{"compound": "Ca3MgPt8", "space_group": "R3m", "method": "r2SCAN", "conventional cell volume (hexagonal axes, 36 atoms) [Å³]": 666.4}
{"compound": "C2MoW", "space_group": "P3m1", "method": "PBEsol", "conventional cell volume (4 atoms) [Å³]": 49.18}
{"compound": "Mg3Pt2", "space_group": "C2/m", "method": "PBEsol", "conventional cell volume [Å³]": 182.5, "number of formula units Z": 2}
{"compound": "Hg2SSe", "space_group": "P-4m2", "method": "PET-MAD-S 1.6 (machine-learned potential)", "conventional cell volume [Å³]": 111.7, "number of atoms in the cell": 4}
{"compound": "BaBiCl8La", "space_group": "C2", "method": "AM05", "conventional cell volume [Å³]": 587.1, "number of atoms in the cell": 22}
{"compound": "W3MoS2Se6", "space_group": "P3m1", "method": "GFN1-xTB (tight binding)", "conventional cell volume [Å³]": 221.6, "number of formula units Z": 1}
{"compound": "K2NiH4", "space_group": "I4/mmm", "method": "PET-MAD-S 1.6 (machine-learned potential)", "conventional cell volume (Z = 2) [Å³]": 237.1}
{"compound": "MgZn4O5", "space_group": "R3m", "method": "rigid-ion Morse (force field)", "conventional cell volume (hexagonal axes) [Å³]": 352.3, "number of atoms in the cell": 30}
{"compound": "D0c AlPt3", "method": "MEAM (force field)", "remark": "doubtful", "conventional cell volume (16 atoms) [Å³]": 231.8, "volume per atom [Å³]": 14.48}
{"compound": "Bi2Mg4N", "space_group": "I4/mmm", "method": "r2SCAN", "conventional cell volume (Z = 2) [Å³]": 283.4}
{"compound": "Cu2Ga2Y", "space_group": "Fmmm", "method": "PBEsol", "conventional cell volume (Z = 4) [Å³]": 331.5, "volume per atom [Å³]": 16.58}
{"compound": "N4UW", "space_group": "P4/mmm", "method": "r2SCAN", "conventional cell volume (Z = 1) [Å³]": 65.47}